Computed values

Crystal & Theory & Remark & VBO (film − the substrate) [eV] & CBO (film − the substrate) [eV] & experiment \\
\hline
P4/nbm BaAl2Te4(100) on I41/amd HfSiO4(101) & r2SCAN+rVV10 with HSE06 band edges & - & 2.92 & -2.36 & - \\
tetragonal Ca$_4$As$_2$O(001) on tetragonal InGaSb$_2$(001) [zincblende (100)] & r2SCAN+rVV10 with HSE06 band edges & - & -0.97 & 0.78 & - \\
cubic CoCr$_2$O$_4$(100) on rhombohedral NaYS$_2$(10$\bar{1}$4) & r2SCAN+rVV10 with HSE06 band edges & - & -0.228 & 0.443 & - \\
P63/mmc MoSe2(0001) on P-4m2 AlGaAs2(112) [zincblende (110)] & r2SCAN+rVV10 with HSE06 band edges & - & 0.19 & -0.16 & - \\
TiO$_2$(112) [I4$_1$/amd] on cubic SrTiO$_3$(100) & r2SCAN+rVV10 with HSE06 band edges & - & -0.332 & -0.0753 & the interface of SrTiO3 with TiO2 (anatase): valence band offset = 0.2 eV (TiO2's edge is the higher) \\
cubic CuI(110) on chalcopyrite CuAlTe$_2$(110), lattice match 2 & r2SCAN+rVV10 & this method missed its lab check & 0.20 & 0.17 & - \\
cubic RbAu(110) on cubic CsAu(110) & r2SCAN+rVV10 with HSE06 band edges & - & 0.628 & -0.262 & - \\
tetragonal LaOF(101) on orthorhombic CaH$_2$(001) & r2SCAN+rVV10 with HSE06 band edges & - & -1.49 & 0.773 & - \\